Computed values

orthorhombic Ti9Nb4Al11 [No. 65] / DFT-r2SCAN / Ti 3d partial density of states at the Fermi level per eV per Ti atom: 0.87 / Nb 4d partial density of states at the Fermi level per eV per Nb atom: 0.55 / Al 3p partial density of states at the Fermi level per eV per Al atom: 0.13